Simulation summary

compound & space group & theory & mean interband ε2 from 800 to 2500 nm \\
\hline
Pb1 Pd2 Tb2 & #127 & DFT (r2SCAN) & 35 \\
Ga3 Hf3 Ir1 Ni2 & #189 & DFT (r2SCAN) & 22 \\
PdPt4S8 & R-3m & DFT (r2SCAN) & 18 \\
As1 Hg1 P1 & #2 & r2SCAN+rVV10 & 16 \\
Pd9 Sc1 Y2 & #123 & DFT (r2SCAN) & 6.8 \\
Al4 Au1 Pd3 & #146 & DFT (r2SCAN) & 23 \\
Fe2 Ir3 & #166 & DFT (r2SCAN) & 72 \\
Au1 C3 Ta4 & #194 & DFT (r2SCAN) & 41 \\
uranium arsenide & #166 & DFT (r2SCAN) & 15 \\
Ga2 Ta1 V2 & #12 & DFT (r2SCAN) & 40 \\
B4 Ru4 Sr1 & #86 & DFT (r2SCAN) & 27 \\
In3 Pd12 Ta1 & #123 & DFT (r2SCAN) & 37 \\